First-principles data

- Y2Ni2O5 in Cmcm: r²SCAN+U cell volume per atom 11.7 Å3/atom
- orthorhombic Pt4AgTiCu4 intermetallic in Pmmm, #47, under 20 GPa pressure: hybrid DFT (HSE06) cell volume per atom 12.9 Å3/atom
- Ca5Mg2Zn in Pbam: DFT (r2SCAN) cell volume per atom 32.4 Å3/atom
- tetragonal MgLa2 intermetallic in I4/mmm, #139, under 3 GPa pressure: DFT-PBEsol cell volume per atom 28.7 Å3/atom
- rhombohedral Hf13Ti26C26O in R-3, #148, without spin polarization: DFT (r2SCAN) cell volume per atom 12.9 Å3/atom
- orthorhombic TlLaCdSe3 (thallium lanthanum cadmium selenide) in Cmcm, #63: r²SCAN+rVV10 cell volume per atom 29.7 Å3/atom
- orthorhombic Gd2YMg3Pd2Au in Amm2, #38: DFT (r2SCAN) cell volume per atom 22.2 Å3/atom
- tetragonal ordered SrS0.25Se0.75 in P4/mmm, #123: TM cell volume per atom 29.6 Å3/atom